DFT results

SOGGA gives tetragonal GeAs a unit cell volume of 78.28 Å³ and a number of formula units Z of 2.
r2SCAN predicts that YZrPSe (R3m, rhombohedral) has a cell volume V (hexagonal axes, 12 atoms) of 258.0 Å³.
r²SCAN+rVV10 predicts that CaPt3S4 (Pm-3n, cubic) has a conventional cell volume of 288.5 Å³ and a number of formula units Z of 2.
r²SCAN+rVV10 predicts that K2MnTe2 (Ibam, orthorhombic) has a cell volume of 709.0 Å³ and a number of atoms in the cell of 20.
PBE+U predicts that In3FeO6 (Pc, monoclinic) has a unit cell volume of 251.0 Å³ and a number of formula units Z of 2.
PBEsol gives AlGeO3 (P-31m, trigonal) a unit cell volume of 117.2 Å³, a number of formula units Z of 2 and a volume per atom of 11.72 Å³.
AM05 predicts that Sn5SiGe6 (P3m1, trigonal) has a unit cell volume (12 atoms) of 332.3 Å³.
PBEsol predicts that RbCuS (P63/mmc, hexagonal) has a unit-cell volume of 135.4 Å³, a number of formula units Z of 2 and a volume per atom of 22.56 Å³.
r2SCAN gives BaRu3Sn6 (Cmcm, orthorhombic) a volume of the conventional unit cell of 957.2 Å³ and a number of formula units Z of 4.
PBEsol gives Ti5TaSb2 (P-4m2, tetragonal) a unit cell volume (Z = 1) of 137.9 Å³.
PBE gives Sc5InN6 (C2/m, monoclinic) a unit cell volume (24 atoms) of 282.9 Å³.
PBEsol+D3 gives Cs2SiCl5Br (I4mm, tetragonal) a conventional cell volume (Z = 2) of 526.6 Å³ and a volume per atom of 29.26 Å³.
PET-OMAD-S (machine-learned potential) predicts that Au4In7Sb (Amm2, orthorhombic) has a unit cell volume of 566.1 Å³, a number of formula units Z of 2 and a volume per atom of 23.59 Å³.
r2SCAN gives ZrOs3 (Pm-3m) a cell volume of 62.36 Å³ and a number of formula units Z of 1.
optB86b-vdW predicts that Pt3Bi4Te2 (P31m, trigonal) has a unit cell volume of 238.9 Å³ and a number of formula units Z of 1.
HSE06 predicts that NbIrNiZn (I-4m2, tetragonal) has a unit cell volume (8 atoms) of 111.0 Å³.